formula  symmetry  method  remark  result
intermetallic V₃PdCu  I4mm, tetragonal  LDA  -  cell volume V 126.1 Å³; number of atoms in the cell 10
potassium mercury gold bromide (KHg₂AuBr₈)  P-1, triclinic  r²SCAN+rVV10  -  unit-cell volume 396.8 Å³; number of atoms in the cell 12
lithium strontium osmium nitride (Li₃SrOsN₃)  R-3, rhombohedral  r2SCAN  -  cell volume V (hexagonal axes, Z = 6) 584.6 Å³
niobium zirconium oxide (Nb₃ZrO₈)  Cmmm, orthorhombic  PBEsol  -  volume of the conventional unit cell (24 atoms) 246.4 Å³
LuCmO₃  Pnma, orthorhombic  r2SCAN  -  cell volume 281.6 Å³; number of atoms in the cell 20
magnesium cadmium zinc telluride (Mg₂CdZnTe₄)  I-4, tetragonal  PET-OMAD-S (machine-learned potential)  -  volume of the conventional unit cell 514.4 Å³; number of formula units Z 2; volume per atom 32.15 Å³
Ti₄BN₂  Cmcm, orthorhombic  r2SCAN  -  volume of the conventional unit cell (28 atoms) 307.4 Å³
tin cadmium selenide (SnCdSe₂)  R-3m, rhombohedral  PBE  -  cell volume V (hexagonal axes) 309.2 Å³; number of atoms in the cell 12
CaYRh2  P4/mmm  r2SCAN  -  volume of the unit cell 79.44 Å³; number of formula units Z 1; volume per atom 19.86 Å³
titanium indium nitride (Ti₂InN)  C2/m, monoclinic  LDA  -  unit cell volume 109.7 Å³; number of formula units Z 2
AcZn₂PAs₃N  Cm, monoclinic  r2SCAN  -  unit cell volume 337.8 Å³; number of atoms in the cell 16
Gd₂(C₃H₂O₆)₃·6H₂O  R32, rhombohedral  r²SCAN+rVV10  -  conventional cell volume (hexagonal axes, Z = 3) 1630 Å³
Mn₆Zn₂CN  P4/mmm, tetragonal  r2SCAN  -  cell volume V 125.8 Å³; number of atoms in the cell 10
calcium peroxide  Pna2₁, orthorhombic  HSE06  -  unit cell volume (12 atoms) 149.8 Å³
RbVWBr6  P21/m  r²SCAN+U+rVV10  -  conventional cell volume 564.3 Å³; number of formula units Z 2; volume per atom 31.35 Å³
intermetallic Fe₂Co₃PtNi₂  Cmmm, orthorhombic  r2SCAN  -  unit cell volume (16 atoms) 186.7 Å³
intermetallic Zr₇Cr₆  R-3m, rhombohedral  r2SCAN  -  volume of the unit cell (hexagonal axes, 39 atoms) 667.3 Å³; volume per atom 17.11 Å³
Co3TeO6  R3  r²SCAN+U  -  volume of the unit cell (hexagonal axes, Z = 3) 324.3 Å³
intermetallic RhPd₃  Pmmn, orthorhombic  r2SCAN  doubtful: the run may have ended in a false, metastable or unconverged electronic or spin state  cell volume 117.8 Å³; number of atoms in the cell 8
half-Heusler lithium zinc arsenide  F-43m, cubic  PET-OMat-S+D3(BJ) (machine-learned potential)  -  volume of the conventional unit cell 200.9 Å³; number of formula units Z 4; volume per atom 16.74 Å³
ZrTiTe4  C2/m  HSE06+D3(BJ)  -  volume of the conventional unit cell 314.0 Å³; number of atoms in the cell 12; volume per atom 26.16 Å³
zinc thallium indium selenide (Zn₃TlInSe₆)  R3, rhombohedral  WC  -  unit-cell volume (hexagonal axes, 33 atoms) 848.8 Å³
lithium silver bismuth bromide (Li₂AgBiBr₆)  R3, rhombohedral  LDA  -  cell volume V (hexagonal axes) 755.8 Å³; number of atoms in the cell 30
Ba2BiTaS6  Fm-3m  PET-OMat-S (machine-learned potential)  -  unit cell volume (40 atoms) 1084 Å³
hexagonal cadmium sulfide  -  LDA  -  cell volume V (Z = 2) 96.29 Å³; volume per atom 24.07 Å³
intermetallic ScIrAl  Pnma, orthorhombic  r2SCAN  -  cell volume V (Z = 4) 204.5 Å³
intermetallic Ta₆FeRu  C2/m, monoclinic  r2SCAN  -  unit cell volume (32 atoms) 523.5 Å³; volume per atom 16.36 Å³
Ag₂Al₂SSe₃  C2, monoclinic  r2SCAN  -  volume of the conventional unit cell 378.8 Å³; number of formula units Z 2
SrLaPrCo₂ThO₈  Pma2, orthorhombic  HSE06  -  unit-cell volume (28 atoms) 391.7 Å³
vanadium tin nitride (V₃SnN)  Pm-3m, cubic  PBEsol  -  cell volume V 63.21 Å³; number of formula units Z 1
LiTm₂PS₂  R3m, rhombohedral  r2SCAN  -  unit cell volume (hexagonal axes) 389.5 Å³; number of formula units Z 3
zirconium digermanide  Fddd, orthorhombic  r2SCAN  -  unit cell volume 434.4 Å³; number of atoms in the cell 24